Calculated properties

At the r2SCAN level, YAg2Ga2 in I4/mmm shows a plasma frequency of 5.89 eV, a rms Fermi velocity of 7.53 ×10⁵ m/s, a resistivity times mean free path of 11.6 ×10⁻¹⁶ Ω m², a lowest plasma frequency of 5.44 eV, a highest plasma frequency of 6.71 eV and a resistivity times mean free path along best axis of 9.08 ×10⁻¹⁶ Ω m².
At the HSE06 level, the Ba self-interstitial in ordered Ba0.75Sr0.25O in Cmmm (remark: further charges may be stable) shows a transition level above valence band (+2/+1) of 3.40 eV, a transition level below conduction band (+2/+1) of 0.00 eV, a transition level above valence band (+1/0) of 3.40 eV and a transition level below conduction band (+1/0) of 0.00 eV.
According to HSE06, the Sb self-interstitial in ordered Ga0.5Al0.5Sb in I-42d (remark: further charges may be stable) has a transition level above valence band (+1/-1) of 0.68 eV and a transition level below conduction band (+1/-1) of 0.73 eV.
According to HSE06, the RbNbCl6 (11-20) surface in R-3m (19.2-Å-thick slab) has a surface energy of 0.0 J/m2.
At the PET-OMat-S (machine-learned potential) level, Cr16CoNi in C2/m shows a shear modulus (Hill average) of 74.91 GPa, a Young's modulus (Hill average) of 200.4 GPa, a highest zone-centre vibration of the computed cell of 320.4 cm⁻¹, an energy of mixing from Cr8Co and Cr8Ni in the I4/mmm structure of 0.786 meV/atom, a Poisson's ratio (Hill average) of 0.338 and a longitudinal speed of sound in a polycrystal of 6.338 km/s.
At the HSE06 level, LiAg3Np2S6 in C2/m shows a theoretical band gap of 1.6 eV.
According to r2SCAN+SOC, A15 Ta3Au (+1% biaxial strain parallel to (001), zero out-of-plane strain) has a theoretical band gap of 0.0 eV. Measurements on unstrained Ta3Au (A15, Pm-3n) find a band gap of 0 eV (a metal, no gap).
At the r2SCAN with HSE06 band edges level, Ca-site Li in CaGa2Se4 in Fddd (16g site at (0.12, 0.12, 0.37)) (remark: further charges may be stable) shows a unpaired electrons (charge 0) of 1 and a unpaired electrons (charge -1) of 0.00.